Computed values

crystal  symmetry  case  theory  result
gallium phosphite  P63/m  600 K  DFT (r2SCAN)  third- to second-order force ratio F_3/F_2 in percent at classical thermal displacements 20; percentage contribution of four-phonon processes to the scattering of heat-carrying phonons 34; coherences' conductivity κ_C as a percentage of total lattice thermal conductivity 34
Sn3IrNb12  Pmmm  -  DFT (r2SCAN)  elastic stiffness constant C44 54.4 GPa; elastic stiffness constant C55 68.4 GPa; elastic stiffness constant C66 57.1 GPa